Computed values

| crystal | symmetry | functional | remark | result |
|---|---|---|---|---|
| MgS | P4₂/mnm, No. 136 | r²SCAN | - | volume of the conventional unit cell (8 atoms) 188.2 Å³ |
| ZnCdS₂ | P3m1, No. 156 | r²SCAN | - | volume of the conventional unit cell 89.52 Å³; number of formula units Z 1; volume per atom 22.38 Å³ |
| Al₂Ti₅C₃ MAX phase | - | r²SCAN | - | volume of the conventional unit cell (hexagonal axes, Z = 3) 395.0 Å³; volume per atom 13.17 Å³ |
| CuPt-ordered GaAlAs2 | R3m | r²SCAN | - | volume of the conventional unit cell (hexagonal axes) 273.8 Å³; number of formula units Z 3 |
| ordered W₀.₅Mo₁.₅IrPt | Pmm2, No. 25 | PET-OMAD-S (machine-learned potential) | - | volume of the conventional unit cell (8 atoms) 117.9 Å³; volume per atom 14.74 Å³ |
| Ti₃VSi₃Ge | Pm, No. 6 | GGA-PBEsol | - | volume of the conventional unit cell (Z = 1) 113.3 Å³ |
| SiSeS | Pmmn, No. 59 | r2SCAN+rVV10 | - | volume of the conventional unit cell 136.0 Å³; number of formula units Z 2; volume per atom 22.66 Å³ |
| C₁₆H₁₃FO₂S | P-1, No. 2 | r2SCAN+rVV10 | - | volume of the conventional unit cell (66 atoms) 632.9 Å³ |
| CdSr₃O₄ | Pm-3m, No. 221 | SevenNet-0 (machine-learned potential) | - | volume of the conventional unit cell (Z = 1) 132.9 Å³ |
| ZnMgTi₂La₄N₂ | I4/mmm, No. 139 | r²SCAN | - | volume of the conventional unit cell 461.9 Å³; number of formula units Z 2; volume per atom 23.10 Å³ |
| ordered Ba₀.₅Ca₀.₅Te | P4/mmm, No. 123 | r²SCAN | - | volume of the conventional unit cell (4 atoms) 155.4 Å³; volume per atom 38.86 Å³ |
| Y₂Ba₂S₅ | P2/m, No. 10 | r²SCAN | - | volume of the conventional unit cell (Z = 2) 504.5 Å³ |
| Mo₁₅TiY₁₆O₄₈ | P-1, No. 2 | r2SCAN+U | - | volume of the conventional unit cell 986.4 Å³; number of atoms in the cell 80 |
| Ag2CdI4 | P-42m | GGA-PBEsol | - | volume of the conventional unit cell 252.9 Å³; number of formula units Z 1 |
| AuIrPdTi | I-4m2, No. 119 | GGA-PBEsol | - | volume of the conventional unit cell 119.9 Å³; number of formula units Z 2 |
| In₂Rh₂La₅ | Cmce, No. 64 | r²SCAN | - | volume of the conventional unit cell 1064 Å³; number of atoms in the cell 36 |
| SnCoHo | Pnma, No. 62 | r²SCAN | - | volume of the conventional unit cell (Z = 4) 247.4 Å³ |
| ordered SnSe₀.₅Te₀.₅ | Pmmn, No. 59 | r²SCAN | - | volume of the conventional unit cell (8 atoms) 242.2 Å³ |
| MnIrO3 | R-3 | r²SCAN | not the ground state | volume of the conventional unit cell (hexagonal axes) 323.9 Å³; number of atoms in the cell 30; volume per atom 10.80 Å³ |
| ScLiAs₂O₇ | C2, No. 5 | r²SCAN | - | volume of the conventional unit cell 273.9 Å³; number of atoms in the cell 22 |
| In2Si2O7 | C2/m | SevenNet-l3i5 (machine-learned potential) | - | volume of the conventional unit cell 273.1 Å³; number of atoms in the cell 22 |
| CuLa₅ | P4/mmm, No. 123 | AM05 | - | volume of the conventional unit cell (Z = 1) 183.0 Å³ |
| cubic ZrCaO₃ | - | rigid-ion Morse (force field) | - | volume of the conventional unit cell 70.15 Å³; number of atoms in the cell 5 |
| HgFeI4 | I222 | r2SCAN+U+rVV10 | - | volume of the conventional unit cell (12 atoms) 467.2 Å³ |